First-principles data

1. GeSSe$_2$Y$_4$ (P2/m, No. 10): r2SCAN nearest-neighbour bond length d(Y–Ge) 2.80 angstrom, nearest-neighbour bond length d(Y–S) 2.81 angstrom, nearest-neighbour bond length d(Y–Se) 2.92 angstrom
2. AgLa$_2$OSc (P4/mmm, No. 123): r2SCAN nearest-neighbour bond length d(Sc–O) 2.09 angstrom, nearest-neighbour bond length d(La–O) 2.64 angstrom, nearest-neighbour bond length d(La–Ag) 3.36 angstrom